First-principles data

## RuOF₂ (space group Immm)
HSE06 hybrid DFT results
theoretical energy gap: 2.22 eV

## alpha-Gd₂NCl₃
r2SCAN and HSE06 results
electronic dielectric constant: 3.95
phonon contribution to the static permittivity: 7.62
optical refractive index: 1.99
optical birefringence: 0.087
reflectance R (hν < E_g): 0.109
electronic polarizability volume: 16.0 Å³ per formula unit